At the r²SCAN+U level, KFe(CO3)(PO4) (P21, monoclinic) shows an effective mass mn* for electrons 7° away from the a axis of 38 m₀. At the r²SCAN level, BaAuF6 (P-1) shows an electron effective mass me* at 7° to [110] of 15 m₀, an electron effective mass me* at 13° to [1−11] of 40 m₀ and an electron effective mass me* at 8° to [1−1−1] of 46 m₀. At the r²SCAN+rVV10 level, Ba2(CN2)BrCl (Cm, monoclinic) shows an electron effective mass me* along the b direction of 0.49 m₀, an electron effective mass me* at 17° to [101] of 0.57 m₀ and an effective mass of electrons in the [10−1] direction of 0.69 m₀. According to r²SCAN+rVV10, C10H14N2O2S (P-1, triclinic) has an electron effective mass me* at 14° to [1−11] of 1.9 m₀, an electron effective mass me* at 11° to [1−1−1] of 3.2 m₀ and an electron effective mass me* at 4° to [110] of 12 m₀. According to r²SCAN, SnIrTe (P21, monoclinic) has an effective mass mn* for electrons 5° away from the a axis of 0.70 m₀, an electron mass 5° off the ab-plane normal of 2.0 m₀ and an electron effective mass me* along the b direction of 3.2 m₀. At the r²SCAN+U level, MnF3 (Pbam) shows a me*[001] of 0.43 m₀, an electron effective mass me* along the b direction of 1.8 m₀ and an electron effective mass along a of 1.9 m₀. According to r²SCAN+rVV10, Al2Se2S (C2/m, monoclinic) has an electron effective mass me* along the b direction of 0.22 m₀, an electron mass 26° off the ab-plane normal of 2.4 m₀ and an electron effective mass me* at 9° to [101] of 4.3 m₀. At the r²SCAN+rVV10 level, C11H11NO3S (P-1) shows an effective mass mn* for electrons 10° away from the a axis of 3.9 m₀, an electron effective mass me* at 22° to [011] of 15 m₀ and an electron effective mass me* at 2° to [01−1] of 22 m₀. At the r²SCAN level, Zr2Ir2SbAs (Pm) shows an electron effective mass me* along the b direction of 0.23 m₀, an electron effective mass me* at 7° to [10−1] of 0.25 m₀ and an electron effective mass me* at 7° to [101] of 0.27 m₀. At the r²SCAN level, CdAl4O7 (C2/c, monoclinic) shows an electron mass 15° off the ab-plane normal of 0.41 m₀, an electron effective mass me* along the b direction of 0.43 m₀ and an effective mass mn* for electrons 15° away from the a axis of 0.45 m₀. At the r²SCAN+rVV10 level, Cu2PdF8 (C2/m, monoclinic) shows an effective mass mn* for electrons 16° away from the a axis of 3.1 m₀, an electron effective mass me* along the b direction of 6.5 m₀ and an electron mass 16° off the ab-plane normal of 14 m₀. At the r²SCAN+rVV10 level, AgSeO3 (C2/m) shows an effective mass mn* for electrons 3° away from the a axis of 1.2 m₀, an electron effective mass me* along the b direction of 1.6 m₀ and an electron mass 3° off the ab-plane normal of 20 m₀. According to r²SCAN, LiTa3O8 (P21/c, monoclinic) has an effective mass mn* for electrons 15° away from the a axis of 2.0 m₀, an electron mass 15° off the ab-plane normal of 2.5 m₀ and an electron effective mass me* along the b direction of 5.3 m₀. At the r²SCAN level, RbNaTeO4 (P63, hexagonal) shows an effective mass of conduction electrons within the a–b plane of 0.62 m₀ and a me*[001] of 0.69 m₀. At the r²SCAN level, KCuFeSe2 (I-4m2, tetragonal) shows an effective mass of conduction electrons within the a–b plane of 1.2 m₀ and a me*[001] of 1.4 m₀. According to r²SCAN, SrAgP (P63/mmc, hexagonal) has an effective mass of conduction electrons within the a–b plane of 0.39 m₀ and a me*[001] of 1.6 m₀.